{"formula": "cubic La-Y compound La3Y", "sg": "Pm-3m", "xc": "PBEsol, quasi-harmonic to first order, at constant pressure, with the electrons' part, if any", "molar heat capacity Cp at 300 K using the PBEsol functional [J/(mol K)]": 103.2}
{"formula": "tetragonal TbB2C2", "sg": "P4/mbm", "xc": "PBEsol, quasi-harmonic to first order, at constant pressure, with the electrons' part, if any", "molar heat capacity Cp at 300 K using the PBEsol functional [J/(mol K)]": 72.5}
{"formula": "rhombohedral Zr3B4N", "sg": "R-3m", "xc": "PBEsol, quasi-harmonic to first order, at constant pressure, with the electrons' part, if any", "molar heat capacity Cp at 300 K using the PBEsol functional [J/(mol K)]": 138.4}
{"formula": "cubic lithium rhodium phosphide LiRh2P", "sg": "Fm-3m", "xc": "PBEsol, quasi-harmonic to first order, at constant pressure, with the electrons' part, if any", "molar heat capacity Cp at 300 K using the PBEsol functional [J/(mol K)]": 89.2}